{"compound": "FeCu3", "space_group": "P4/mmm", "method": "PET-OMat-S (machine-learned potential)", "volume of the unit cell (Z = 1) [Å³]": 47.37, "volume per atom [Å³]": 11.84}